DFT results

crystal & symmetry & functional & volume-specific absorption cross-section σ$_{abs}$/V of a small sphere in H₂O (400–700 nm) [μm²/μm³] & volume-specific absorption cross-section σ$_{abs}$/V of a small sphere in H₂O (700–1350 nm) [μm²/μm³] \\
\hline
MoTi$_4$C$_5$ & R$\bar{3}$m, rhombohedral & r²SCAN & 10 & 6.7 \\